Calculated properties

orthorhombic ScZr₃Fe [Pnma] by DFT-r2SCAN => calculated bandgap energy 0.00 eV
monoclinic ScHfAu₄ [C2/m], (0 1 0) face, 7.0 Å thick film by DFT-HSE06 => calculated bandgap energy 0.00 eV